First-principles data

PET-MAD-S 1.6 (machine-learned potential) run on Ca₄Ga₈Sn₃Ge (I4/mmm) finished: unit cell volume (32 atoms) = 695.6 Å³
r²SCAN run on Fe₃Co (R3̄m) finished: unit cell volume (hexagonal axes, 24 atoms) = 275.8 Å³, volume per atom = 11.49 Å³
r²SCAN run on TlAuSe (Cmcm) finished: unit cell volume = 355.5 Å³, number of formula units Z = 4
GGA-PBEsol run on NbWMn₄ (P3̄m1) finished: unit cell volume = 148.2 Å³, number of formula units Z = 2, volume per atom = 12.35 Å³